{"formula": "MoFe2Sr5O12", "sg": "R3", "xc": "r²SCAN+U", "cell volume (hexagonal axes) [Å³]": 807.6, "number of atoms in the cell": 60, "volume per atom [Å³]": 13.46}
{"formula": "Zn3As2 (zinc arsenide)", "sg": "P4_2/nmc", "xc": "PET-OMat-S (machine-learned potential)", "unit-cell volume (Z = 8) [Å³]": 845.9, "volume per atom [Å³]": 21.15}
{"formula": "Fe7W6", "sg": "R-3m", "xc": "PET-OMat-S (machine-learned potential)", "unit cell volume (hexagonal axes) [Å³]": 505.7, "number of atoms in the cell": 39, "volume per atom [Å³]": 12.97}
{"formula": "V7RuAg8F48", "sg": "R-3", "xc": "DFT-r2SCAN", "conventional cell volume (hexagonal axes, 192 atoms) [Å³]": 2686, "volume per atom [Å³]": 13.99}
{"formula": "CuY2Ca", "sg": "P4/mmm", "xc": "DFT-PBEsol", "conventional cell volume [Å³]": 111.2, "number of formula units Z": 1}
{"formula": "Ge2Sn2STe3", "sg": "P4mm", "xc": "DFT-PBEsol", "cell volume [Å³]": 215.7, "number of atoms in the cell": 8, "volume per atom [Å³]": 26.96}
{"formula": "Sn3GeTe4", "sg": "R3m", "xc": "DFT-r2SCAN", "volume of the unit cell (hexagonal axes) [Å³]": 757.7, "number of formula units Z": 3}
{"formula": "W2CrS6O3", "sg": "Cmmm", "xc": "DFT-PBEsol", "cell volume V (24 atoms) [Å³]": 553.1}